Simulation summary

* La₀.₈₉Mg₀.₁₁O₁.₄₄₅ glass: r2SCAN with HSE06's shift (remark: a learned potential made the glass) calculated optical gap E_opt from Tauc extrapolation 4.818 eV, n (λ = 633 nm) 2.072
* amorphous Ta74Hf26 oxide: r2SCAN with HSE06's shift (remark: a learned potential made the glass) calculated optical gap E_opt from Tauc extrapolation 4.649 eV, n (λ = 633 nm) 2.113
* Ge₀.₄₂Te₀.₃₅Se₀.₂₃ glass: r2SCAN with HSE06's shift (remark: a learned potential made the glass; this method failed a lab check: Tauc gap, between like materials) calculated optical gap E_opt from Tauc extrapolation 0.603 eV
* Zr₀.₇₆Al₀.₁₈Si₀.₀₆O₁.₉₁ glass: r2SCAN with HSE06's shift (remark: a learned potential made the glass) calculated optical gap E_opt from Tauc extrapolation 5.180 eV, n (λ = 633 nm) 2.085
* Si₀.₁Sb₀.₁₄Te₀.₆₁Se₀.₁₅ glass: r2SCAN with HSE06's shift (remark: a learned potential made the glass; this method failed a lab check: Tauc gap, between like materials) calculated optical gap E_opt from Tauc extrapolation 0.720 eV
* Al₀.₄Zr₀.₃₆Ta₀.₂₄O₁.₉₂ glass: r2SCAN with HSE06's shift (remark: a learned potential made the glass) calculated optical gap E_opt from Tauc extrapolation 4.949 eV, n (λ = 633 nm) 2.003
* Sn₀.₇₄Ga₀.₁₈Zn₀.₀₈O₁.₈₃ glass: r2SCAN with HSE06's shift (remark: a learned potential made the glass) calculated optical gap E_opt from Tauc extrapolation 2.149 eV, n (λ = 633 nm) 2.085
* Ti₀.₆₅Ga₀.₁₃La₀.₁₂Hf₀.₁O₁.₈₇₅ glass: r2SCAN with HSE06's shift (remark: a learned potential made the glass) calculated optical gap E_opt from Tauc extrapolation 4.183 eV, n (λ = 633 nm) 2.269